Computed values

TiSiO4 (F-43m, no. 216)
functional: LAK
remark: doubtful: the cell's symmetry or starting geometry may have kept it from a lower structure
unit cell volume: 497.1 Å³
number of atoms in the cell: 24
volume per atom: 20.71 Å³

CoCa3C4 (C2/m, no. 12)
functional: r²SCAN
volume of the conventional unit cell: 244.4 Å³
number of atoms in the cell: 16

C22H14N2 (P2_1/c, no. 14)
functional: HSE06+D3(BJ)
cell volume V (76 atoms): 695.0 Å³

C8H8OS2 (P-1)
functional: r2SCAN+D3(BJ)-ATM
cell volume: 393.0 Å³
number of atoms in the cell: 38

Al2NiRh (P4/mmm, no. 123)
functional: GGA-PBE
unit cell volume: 51.73 Å³
number of atoms in the cell: 4

Ga4InP3As2 (R3m, no. 160)
functional: AM05
unit cell volume (hexagonal axes): 681.1 Å³
number of formula units Z: 3

Co2Nd3B2N3 (I4/mmm, no. 139)
functional: r²SCAN
cell volume: 263.2 Å³
number of atoms in the cell: 20

ordered AgIn0.5Al1.5 (Fmm2, no. 42)
functional: MACE-MPA-0 (machine-learned potential)
unit cell volume (24 atoms): 460.8 Å³

NiCo2Rh (P4/mmm, no. 123)
functional: PET-OMat-S (machine-learned potential)
volume of the unit cell (Z = 1): 47.01 Å³

Heusler Ni2MnSn (Fm-3m)
functional: GGA-PBE
conventional cell volume (Z = 4): 222.7 Å³

NbGaK2O5 (P6_3/mmc, no. 194)
functional: r²SCAN
cell volume (Z = 4): 541.4 Å³
volume per atom: 15.04 Å³

cubic Laves phase Fe2Lu
functional: OFR2
volume of the unit cell: 350.2 Å³
number of formula units Z: 8

Zn3Sn2SeTe4 (Cm, no. 8)
functional: GGA-PBEsol
conventional cell volume: 578.7 Å³
number of formula units Z: 2
volume per atom: 28.94 Å³

PbGe5Se6 (P-62m, no. 189)
functional: HSE12s
volume of the conventional unit cell: 285.0 Å³
number of atoms in the cell: 12
volume per atom: 23.75 Å³

Co (Pm-3n, no. 223)
functional: HSE
volume of the unit cell: 94.29 Å³
number of atoms in the cell: 8
volume per atom: 11.79 Å³

NbV2C (Cmcm)
functional: r²SCAN
conventional cell volume (Z = 4): 189.5 Å³